First-principles data

TiAuAl (P-62m)
functional: optB86b-vdW
conventional cell volume: 148.9 Å³
number of atoms in the cell: 9

PbS<sub>2</sub> (P6<sub>3</sub>mc)
functional: r2SCAN+D3(BJ)
conventional cell volume: 145.3 Å³
number of atoms in the cell: 6